DFT results

compound  space group  theory  result
orthorhombic LaZr₂F₁₁  Ibam  DFT-r2SCAN  volume of the unit cell (56 atoms) 882.6 Å³
Ba3La4O9  R32  DFT-r2SCAN  cell volume (hexagonal axes, 48 atoms) 949.3 Å³
rhombohedral InBN₂  R3m  DFT-PBEsol  unit cell volume (hexagonal axes, 12 atoms) 125.0 Å³
CsHf3B9  P6/mmm  DFT-r2SCAN  cell volume 324.5 Å³; number of atoms in the cell 26; volume per atom 12.48 Å³